Computed values

When MgBa2B6O12 in #148 is calculated with DFT-r2SCAN, the C15 is 4.6 GPa.

When Au2La2Sr in #127 is calculated with DFT-r2SCAN (remark: elastically unstable), the C11 is 51.1 GPa, the C12 is 58.9 GPa, the C13 is 36.6 GPa, the C33 is 64.5 GPa, the C44 is 13.3 GPa and the C66 is 9.4 GPa.

When ZnPt3Ba2 in #25 is calculated with DFT-r2SCAN, the C11 is 128 GPa, the C12 is 37.0 GPa, the C13 is 79.9 GPa, the C22 is 81.3 GPa, the C23 is 42.1 GPa and the C33 is 129 GPa.

We ran DFT-r2SCAN on RuCoP4 in #10 and found that its C46 is -9.9 GPa.